First-principles data

ZnTe (zinc telluride) (F-43m, No. 216) was studied in HSE06+D3, where its static k value equals 9.5. As measured, ZnTe (F-43m) has a static permittivity of 10.1 (zincblende, single crystal, clamped).